{"compound": "CoPt3Se6", "space_group": "R-3", "method": "PET-OMat-S (machine-learned potential)", "unit cell volume (hexagonal axes) [Å³]": 624.7, "number of atoms in the cell": 30}
{"compound": "Sr2Cu8Ga9", "space_group": "R-3m", "method": "r²SCAN", "unit cell volume (hexagonal axes) [Å³]": 910.3, "number of atoms in the cell": 57}
{"compound": "Ba13B66", "space_group": "P4/mmm", "method": "r²SCAN+rVV10", "unit cell volume [Å³]": 956.7, "number of atoms in the cell": 79, "volume per atom [Å³]": 12.11}
{"compound": "BaAl3Si", "space_group": "I4mm", "method": "SCAN", "unit cell volume (Z = 2) [Å³]": 223.1}
{"compound": "SnSiO4", "space_group": "C222_1", "method": "MACE-MPA-0 (machine-learned potential)", "cell volume V [Å³]": 430.3, "number of formula units Z": 4, "volume per atom [Å³]": 17.93}
{"compound": "GaAlN2", "space_group": "Cm", "method": "GGA-PBEsol", "volume of the conventional unit cell [Å³]": 174.9, "number of formula units Z": 4}
{"compound": "CeNi", "space_group": "Cmcm", "method": "r²SCAN", "volume of the unit cell [Å³]": 164.0, "number of formula units Z": 4}
{"compound": "cubic HfO2", "space_group": "Fm-3m", "method": "WC", "cell volume V [Å³]": 128.7, "number of formula units Z": 4, "volume per atom [Å³]": 10.72}
{"compound": "Sr2RuCuZn6", "space_group": "C2/m", "method": "PET-OMat-S (machine-learned potential)", "unit cell volume [Å³]": 426.1, "number of atoms in the cell": 20}
{"compound": "ScNbRu2", "space_group": "Fm-3m", "method": "r²SCAN", "unit cell volume [Å³]": 254.6, "number of formula units Z": 4}
{"compound": "ZrS2 (zirconium disulfide)", "space_group": "Fm-3m", "method": "vdW-DF-cx", "volume of the conventional unit cell [Å³]": 241.0, "number of atoms in the cell": 12}
{"compound": "Sc4AlInSi4", "space_group": "P4/m", "method": "r²SCAN", "conventional cell volume [Å³]": 180.2, "number of formula units Z": 1}